[DFT (r2SCAN)] La2FeGe4 in No. 38: bulk modulus K = 75 GPa
[hybrid DFT (HSE06)] Ti3Sn7O20 in No. 65, Sb at the Sn position, site 4l at 0 0.5 0.1: (1+/0) level relative to the valence band maximum = 3.12 eV, (1+/0) level's depth below the conduction band minimum = 0.59 eV
[DFT (r2SCAN)] Y2MgInN in No. 123: electronic DOS at the Fermi energy = 0.065 per eV per atom
[DFT (r2SCAN)] La2Ir9B6 in No. 191: La 5d projected DOS at the Fermi level (states/eV per La atom) = 0.35, La 4f projected DOS at the Fermi level (states/eV per La atom) = 0.041, Ir 5d projected DOS at the Fermi level (states/eV per Ir atom) = 0.18, B 2p projected DOS at the Fermi level (states/eV per B atom) = 0.12
[DFT-PBEsol] ordered Mg0.25Hg0.75S0.625Se0.375 in No. 156, -1.2% biaxial strain in the (11-20) plane: V/N = 26 Å³ per atom
[hybrid DFT (HSE06)] Tl2SiS3 in No. 2, S-on-Si antisite: (0/1−) level relative to the valence band maximum = 1.35 eV, (0/1−) level's depth below the conduction band minimum = 1.29 eV, (1−/2−) level relative to the valence band maximum = 1.37 eV, (1−/2−) level's depth below the conduction band minimum = 1.27 eV, (2−/4−) level relative to the valence band maximum = 2.00 eV, (2−/4−) level's depth below the conduction band minimum = 0.64 eV
[DFT (r2SCAN)] Er3Al2 in No. 136: Drude plasma frequency = 1.20 eV, root-mean-square Fermi velocity = 1.50 ×10⁵ m/s, interconnect figure of merit ρλ = 56.6 ×10⁻¹⁶ Ω m², lowest free-carrier plasma energy = 1.19 eV, max. plasma freq. = 1.20 eV, electrical resistivity times electron mean free path (ρ·λ) for transport along the best axis = 55.8 ×10⁻¹⁶ Ω m²
[r2SCAN with spin–orbit coupling] Mn3(P2O7)2 in No. 2: MAE density = 0.52 MJ/m³, magnetic anisotropy energy (MAE) = 0.30 meV per magnetic atom, μ₀H_K = 2.4 T, κ (magnetic hardness) = 1.47, BH_max limit = 61 kJ/m³, spin magnetization = 0.55 T